## anatase TiO2
PBEsol results
effective mass of electrons: 0.56 m_e
experiment: electron mass = 1 m_e (anatase, smallest effective mass, slightly oxygen-deficient)

## B5H9 (I4mm)
rev-vdW-DF2 results
strong-absorption edge at α = 10 × 10⁴ cm⁻¹: 6.051 eV
power reflection coefficient at 589 nm: 7.733 %
index of refraction n for 589 nm light: 1.770
extinction coefficient at 589 nm: 0.000
index of refraction n for 193 nm light: 2.387
extinction coefficient at 193 nm: 0.631

## orthorhombic BeSiN2 (Pna21), (010) surface, ending in BeSiN2 over BeSiN2, from the bulk band edges
HSE06 results
E_vac − E_CBM: 1.1 eV

## Rb5Ti12N18 (P2/m)
r2SCAN results
mass density: 4.72 g/cc
decomposition energy ΔEd (compound minus competing phases): 29 meV atom⁻¹
cohesive energy per atom: 5.55 eV/atom
DOS at the Fermi level: 0.25 per eV per atom